## As$_{2}$Te$_{3}$O$_{11}$ [P-1]
r2SCAN+D4 results
magnetization M: 0.00 Bohr magnetons per atom

## RhHgPb [P4/mbm]
PBEsol, at 300 K with vibrations results
V(300 K) from PBEsol including phonons: 21.26 Å^3/atom